r2SCAN meta-GGA run on CuLiS (space group P6_3/mmc) finished: cell volume V = 88.68 Å³, number of formula units Z = 2, volume per atom = 14.78 Å³
r2SCAN meta-GGA run on TlPd5As (space group P4/mmm) finished: cell volume V = 115.6 Å³, number of formula units Z = 1
r2SCAN meta-GGA run on ZnSe finished: cell volume V (Z = 4) = 181.8 Å³
r2SCAN+D3(BJ)-ATM run on NbAsP (space group P-1) finished: cell volume V (6 atoms) = 102.2 Å³
r2SCAN meta-GGA run on β-Zn2P2O7 (space group C2/m) finished: cell volume V = 236.6 Å³, number of atoms in the cell = 22, volume per atom = 10.75 Å³
HSE06 hybrid DFT run on Ag2CaSi2 (space group I4/mmm) finished: cell volume V (10 atoms) = 192.3 Å³
PET-OMat-S (machine-learned potential) run on marcasite-type RuAs2 finished: cell volume V (Z = 2) = 103.1 Å³
LAK run on Ca3MgSi2 (space group P21/m) finished: cell volume V = 299.9 Å³, number of atoms in the cell = 12
PET-OMAD-S (machine-learned potential) run on Al2Ga3In3N8 (space group R3m) finished: cell volume V (hexagonal axes) = 607.1 Å³, number of formula units Z = 3, volume per atom = 12.65 Å³
MACE-MPA-0 (machine-learned potential) run on Cu2ZnGeSe4 (space group Fmm2) finished: cell volume V (32 atoms) = 723.0 Å³
r2SCAN meta-GGA run on PtRh3La2Si4 (space group P-4m2) finished: cell volume V (10 atoms) = 176.8 Å³
r2SCAN+U run on CaFe4P4O16 (space group P-1) finished: cell volume V (25 atoms) = 339.2 Å³
r2SCAN meta-GGA run on MoVNb (space group Imma) finished: cell volume V (12 atoms) = 193.1 Å³
rev-vdW-DF2 run on PdLi2Br6 (space group P-31m) finished: cell volume V = 228.6 Å³, number of formula units Z = 1, volume per atom = 25.40 Å³
SevenNet-0+D3(BJ) (machine-learned potential) run on SrBaTi2O6 (space group Amm2) finished: cell volume V = 251.1 Å³, number of formula units Z = 2, volume per atom = 12.56 Å³
PET-OMat-S (machine-learned potential) run on Ag5W3 (space group Im-3m) finished: cell volume V (16 atoms) = 271.2 Å³